DFT results

When GaN with an amorphous Al₀.₈Ta₀.₂O₁.₄₆N₀.₁₆ overlayer is calculated with r2SCAN with hybrid band edges (remark: a learned potential made the glass), the valence band offset (barrier for holes from the semiconductor into the insulator) is 0.921 eV.
We ran r2SCAN with HSE06 band edges on Rh₃Mg on top of amorphous HfO₂ (remark: a learned potential made the glass; doubtful) and found that its φ_Bp is 3.79 eV.
When crystalline Rh₃Ir on top of amorphous Al₂O₃, with 7 O/nm² at the interface is calculated with r2SCAN with HSE06 band edges (remark: a learned potential made the glass; doubtful), the φ_Bp is 1.997 eV.
We ran r2SCAN+rVV10 with HSE06 band edges on Fm-3m Cu(111) on Pnma SnS(100) (remark: this method failed a lab check: a barrier's change between two metals on one substrate) and found that its φ_Bp is 0.858 eV.
When GaN with an amorphous P₀.₇Ta₀.₃O₂.₅ overlayer is calculated with r2SCAN with hybrid band edges (remark: a learned potential made the glass), the valence band offset (barrier for holes from the semiconductor into the insulator) is 0.354 eV.
We ran r2SCAN with HSE06 band edges on Pt₃Sc on top of amorphous HfO₂ (remark: a learned potential made the glass; doubtful) and found that its φ_Bp is 3.359 eV.
When amorphous Y0.8Ga0.2O1.5 on 4H-SiC is calculated with r2SCAN with hybrid band edges (remark: a learned potential made the glass), the valence band offset (barrier for holes from the semiconductor into the insulator) is 2.361 eV.
We ran r2SCAN with hybrid band edges on GaN with an amorphous Ta₀.₉Zr₀.₁O₁.₄₉N₀.₆₄ overlayer (remark: a learned potential made the glass) and found that its valence band offset (barrier for holes from the semiconductor into the insulator) is 0.099 eV.
We ran r2SCAN+rVV10 with HSE06 band edges on Fm-3m Cu(111) on Pnma CsPbBr3(010) (remark: this method failed a lab check: a barrier's change between two metals on one substrate) and found that its φ_Bp is 0.913 eV.
When Ni3Ta on amorphous HfO2 is calculated with r2SCAN with HSE06 band edges (remark: a learned potential made the glass; doubtful), the φ_Bp is 3.79 eV.
When crystalline Nb₃Zr on top of amorphous HfO₂ is calculated with r2SCAN with HSE06 band edges (remark: a learned potential made the glass; doubtful), the φ_Bp is 4.306 eV.
When crystalline Mo3ScN4 on amorphous HfO2 with 2 O/nm² between them is calculated with r2SCAN with HSE06 band edges (remark: a learned potential made the glass; doubtful), the φ_Bp is 3.699 eV.
When Co3Zr on amorphous HfO2 is calculated with r2SCAN with HSE06 band edges (remark: a learned potential made the glass; doubtful), the φ_Bp is 4.04 eV.
When rhombohedral BiAlO₃(112̄0) contacted by CrB-type TaB(111) is calculated with r2SCAN+rVV10 with HSE06 band edges (remark: this method failed a lab check: a barrier's change between two metals on one substrate), the φ_Bp is 2.73 eV.
When Ba₃Ir on top of amorphous Al₂O₃ is calculated with r2SCAN with HSE06 band edges (remark: a learned potential made the glass; doubtful), the φ_Bp is 5.09 eV.
We ran r2SCAN+rVV10 with HSE06 band edges on the In(001)/single-layer BiOI junction (remark: this method failed a lab check: a barrier's change between two contacts, against spectra) and found that its φ_Bp is 2.49 eV.
We ran r2SCAN+rVV10 with HSE06 band edges on the HfSiS/single-layer BiOBr junction (remark: this method failed a lab check: a barrier's change between two contacts, against spectra) and found that its φ_Bp is 3.15 eV.
We ran r2SCAN with hybrid band edges on 4H-SiC with an amorphous Ga₀.₆Y₀.₄O₁.₂₉N₀.₁₄ overlayer (remark: a learned potential made the glass) and found that its valence band offset (barrier for holes from the semiconductor into the insulator) is 1.814 eV.